First-principles data

PBEsol+DMFT gives the (0001) facet of TaW2Mo2 intermetallic (R-3m) (13.7 Å thick film) a γel of 8.770 mJ/(mol K²).
PBEsol+DMFT predicts that CuCo6Pd intermetallic (Amm2) has a γel of 209.84 mJ/(mol K²).
PBEsol+DMFT predicts that a (110) thin film of VRu intermetallic (ca. 13 Å thick, outermost ruthenium exchanged for platinum) has a γel of 6.976 mJ/(mol K²).
PBEsol+DMFT gives W2IrRh intermetallic (Cmmm) a γel of 4.076 mJ/(mol K²).
PBEsol+DMFT predicts that TiAlO3 (titanium aluminum oxide) (R-3) (biaxially strained by +1% in the (0001) plane) has a γel of 25.425 mJ/(mol K²).
PBEsol+DMFT predicts that the (11-20) facet of Ti2CoAl intermetallic (R3m) (5.7 Å thick film) has a γel of 18.708 mJ/(mol K²).
PBEsol+DMFT gives Ta3NbZn4 (I4mm) a γel of 17.696 mJ/(mol K²).
PBEsol+DMFT gives A15 V3Pd a γel of 27.380 mJ/(mol K²).
PBEsol+DMFT predicts that Zr2CrMn2Fe intermetallic (C2/m) has a γel of 71.16 mJ/(mol K²).
PBEsol+DMFT gives ordered Ta0.5Nb0.5V5 (C2/m) a γel of 32.190 mJ/(mol K²).
PBEsol+DMFT gives TiNi3Al4 intermetallic (I4/mmm) a γel of 28.048 mJ/(mol K²).
PBEsol+DMFT predicts that CoNiAgAl3 (I4/mmm) has a γel of 9.960 mJ/(mol K²).